First-principles data

Crystal, Symmetry, Functional, Remark, Result
Sc₄ZrFe₅, P4/mmm, r2SCAN+rVV10, doubtful: the cell's symmetry or starting geometry may have kept it from a lower structure, volume 16.8 Å³/atom
Tl₄Nb₂S₁₁, P1̄, r2SCAN+rVV10, -, elastic constant (C24) 1.2 GPa; elastic constant (C25) 2.5 GPa; elastic constant (C26) -3.9 GPa; elastic constant (C34) 1.6 GPa; elastic constant (C35) -4.7 GPa; elastic constant (C36) 1.4 GPa